Computed values

NaHoS<sub>2</sub>(10-14) (R-3m)/AlInP<sub>2</sub>(001) (P-4m2) [zincblende (100)] was studied in r²SCAN+rVV10 with HSE06 band edges (remark: 4f levels left out), where its valence-band offset (film minus the substrate) equals -1.39 eV and its conduction-band offset (film minus the substrate) equals -0.47 eV. Within r²SCAN+rVV10, C<sub>6</sub>H<sub>4</sub>MoN<sub>6</sub>O<sub>8</sub>Zn<sub>2</sub> (I-42m, #121) is found to have an average partial charge on zinc by Bader partitioning of 1.37 e, an average partial charge on molybdenum by Bader partitioning of 2.75 e, an average partial charge on carbon by Bader partitioning of 0.80 e, an average partial charge on oxygen by Bader partitioning of -0.77 e, an average partial charge on nitrogen by Bader partitioning of -0.78 e and an average partial charge on hydrogen by Bader partitioning of 0.14 e. A random alloy of Sn0.881Zr0.119O2 (P42/mnm) was studied in r2SCAN, where its average nearest-neighbor distance d(Sn–O) equals 2.07 Å and its average nearest-neighbor distance d(Zr–O) equals 2.10 Å. amorphous Sb5Se48Te47 was studied in r²SCAN+rVV10 (remark: a learned potential made the glass), where its harmonic vibrational heat capacity per unit mass at 500 K equals 0.237 kJ/(kg K) and its harmonic vibrational heat capacity per unit mass at 600 K equals 0.238 kJ/(kg K). I-42m Ag2ZnSnS4(103) on P4/nbm BaAl2Te4(100) was studied in r²SCAN+rVV10, where its work of separation W<sub>sep</sub> equals 0.48 J/m², its shortest interatomic distance across the interface equals 2.84 Å and its interfacial dipole equals 0.86 eV. α-ZrNBr was studied in r²SCAN+rVV10, where its effective mass of electrons along the crystallographic b axis equals 0.34 m0 and its effective electron mass in the a direction equals 0.37 m0. Within r2SCAN, MoAl<sub>3</sub> intermetallic (Immm, #71) is found to have a bare conduction-electron plasma energy E<sub>p</sub> of 3.07 eV, a lowest-energy plasmon of 18.50 eV, a percentage of solar radiation absorbed by an opaque slab of 53 %, a visible light transmittance of a 10 nm film of 18 % and a mean imaginary part of the interband dielectric function from 800 to 2500 nm of 12. Within r2SCAN, the (10-11) surface plane of Y<sub>2</sub>Co<sub>17</sub> intermetallic (R-3m, #166) (terminated by half a plane of Co, with YCo<sub>2</sub> beneath) is found to have a local magnetic moment of the topmost Co atoms of 2.05 Bohr magnetons.